DFT-r2SCAN predicts that orthorhombic RuIr5 (Cmmm, No. 65) has a theoretical fundamental gap including spin–orbit effects of 0.00 eV. HSE06+D3 gives Hf2S3Se (Pm) (-2.25% biaxial strain in the (100) plane, other dimensions held) a mean distance to the closest neighbouring atom of 2.532 Å, a min. Hf–1NN distance of 2.508 Å and a longest Hf–neighbour distance in the first coordination sphere of 2.640 Å. DFT-r2SCAN gives CrVO(PO4) (C2/c) a maximum altermagnetic splitting ΔE_max of 0.47 eV, an average altermagnetic spin splitting of 0.083 eV and an altermagnetic (AM) stabilisation energy ΔE = min(E_non-AM) − min(EAM) of 6.3 meV per magnetic atom. DFT-HSE06 predicts that O on F's site in BaMgAsF (P4/nmm) has an acceptor ionization energy (0/1-) of 0.09 eV and a (0/1-) charge transition level below the CBM of 2.11 eV. DFT-r2SCAN gives Al2SbAs (Cmmm) (1 + 1 superlattice) a volume of 27.3 Å³ per atom. DFT-r2SCAN gives clinoatacamite Cu2(OH)3Cl a CB effective mass me* at 22° from the a* direction of 18 mₑ, a me*[010] of 27 mₑ and an electron effective mass along [10−1] of 33 mₑ. DFT-r2SCAN gives SrCu2Sn2Bi4 (P3m1) a volume of 32.4 Å³ per atom. DFT-r2SCAN gives tetragonal Y2FeIn8 (P4/mmm, No. 123) a theoretical band-gap energy of 0.00 eV. DFT-r2SCAN predicts that Cu3RuO5 (P21/c) has a formation energy from the elements of -0.81 eV per atom. DFT-r2SCAN predicts that Ca3Pd8Sb (R3m) has a DOS at the Fermi level of 0.60 per eV per atom. DFT-r2SCAN predicts that orthorhombic Fe2Co3Al (Cmmm, No. 65) has a formation energy from the elements of -0.32 eV per atom. r²SCAN+rVV10 predicts that Fm-3m PrH2(110) on Pmc21 InGaN2(100) [wurtzite (11-20)] (remark: this method failed a lab check: work of separation) has a separation work of 1.43 J/m2. MACE-MPA-0 (machine-learned potential) predicts that NaCdIrH6 (F-43m) has a longitudinal sound velocity vl (polycrystalline) of 3.975 km s⁻¹, a S-wave velocity of the polycrystalline material of 2.115 km s⁻¹ and a θD^el of 331.7 K. DFT-PBEsol predicts that BaCu2In (Pmma) has a density of electronic states g(E) within roughly 0.4 eV on either side of the Fermi level of 0.580 states/eV per atom, a Voigt–Reuss–Hill shear modulus of 20.01 GPa, an E_Hill of 52.50 GPa, a highest Gamma-point phonon wavenumber of the calculated cell of 207.8 1/cm, a Hill-averaged Poisson ratio of 0.312 and a longitudinal sound velocity vl (polycrystalline) of 3.237 km s⁻¹. DFT-r2SCAN gives tetragonal Sr2CrTaO6 (P4/mbm, No. 127) (ferromagnetic configuration) a largest on-site spin moment of 2.750 μ_B. r²SCAN+rVV10 with HSE06 band edges predicts that the I-42d CuBSe2(103)/Pnnm RuAs2(001) heterojunction has a valence band offset ΔEv (positive if lower in RuAs2) of -0.28 eV and a conduction band offset ΔEc (positive if lower in RuAs2) of 1.07 eV.